Computed values

1. TbPdSn intermetallic (space group Pnma, No. 62): DFT (r2SCAN) Tb 5d PDOS per atom integrated over occupied states 2.0, occupied Tb 5d band center relative to the Fermi level -2.32 eV, Pd 4d PDOS per atom integrated over occupied states 9.3, occupied Pd 4d band center relative to the Fermi level -3.33 eV, Sn 5s PDOS per atom integrated over occupied states 1.3, occupied Sn 5s band center relative to the Fermi level -7.79 eV
2. C13H16N2O9 (space group P21, No. 4): r2SCAN+rVV10 distance to the convex hull 203 meV/atom, cohesive energy E_c 4.84 eV/atom, mass density 1.67 g cm⁻³
3. Ba3Au2Zn4 intermetallic (space group C2/m, No. 12): DFT (r2SCAN) unscreened Drude plasma energy 4.29 eV, minimum Drude plasma frequency over polarization directions 3.77 eV, lowest-energy plasmon 7.49 eV, quasi-static Q_LSPR (−ε_1/ε_2) at 633 nm 0.90, solar absorptance of an opaque sample 33 %, T_vis of a 10 nm film 43 %
4. GaTaO4 (gallium tantalate) (space group Cmmm, No. 65), temperature: 600 K: DFT (r2SCAN) median speed of heat-carrying phonons along the lowest-κ direction 2.4 km s⁻¹, median τ of heat-carrying phonons along the direction of lowest κ 2.1 ps
5. potassium sodium telluride (KNaTe) (space group Pnma, No. 62), nitrogen replacing tellurium (NTe): r2SCAN+rVV10 with HSE06 band edges charge-state transition level (0/-) referenced to the VBM 2.16 eV, charge-state transition level (0/-) under the CBM 0.73 eV
6. amorphous Ge28S52Se20: r2SCAN with HSE06's shift (remark: a learned potential made the glass) real part of the refractive index at 1550 nm 2.149
7. calcium manganese carbide (Ca2Mn2C3) (space group C2/m, No. 12): r2SCAN + SOC magnetocrystalline anisotropy constant 0.34 MJ/m³, magnetic anisotropy ΔE 0.097 meV per magnetic atom
8. MnCoNi2 intermetallic (space group P4/mmm, No. 123): DFT (r2SCAN) position of the reflectivity dip 630 nm, reflectivity at the bottom of the spectral dip 50 %
9. zirconium ruthenium palladium antimonide (Zr2RuPdSb2) (space group I-42d, No. 122): r2SCAN shifted to the HSE06 gap long-wavelength refractive index 3.98, ε_inf 15.9, index of refraction n for 589 nm light 5.49, optical birefringence (λ → ∞) 0.022, Δn at 589 nm 0.154, direct absorption onset at α = 1 μm⁻¹ 1.82 eV
10. TaTe2 (tantalum ditelluride) (space group Fmm2, No. 42): r2SCAN+rVV10 minimum tantalum–tellurium bond distance d_min 2.79 Å
11. Cu5SiSb (space group P4/mmm): DFT (r2SCAN) Sb 5p PDOS per atom integrated over occupied states 4.1, occupied Sb 5p band center relative to the Fermi level -4.35 eV
12. yttrium silver gold oxide (Y2AgAuO4) (space group P-6m2, No. 187), n-type carriers: r2SCAN + SOC Seebeck coefficient at 300 K and a carrier concentration of 1e+18 cm⁻³ -482 μV/K, Seebeck coefficient at 300 K and a carrier concentration of 1e+19 cm⁻³ -287 μV/K, Seebeck coefficient at 300 K and a carrier concentration of 1e+20 cm⁻³ -116 μV/K, Seebeck coefficient at 300 K and a carrier concentration of 1e+21 cm⁻³ -11 μV/K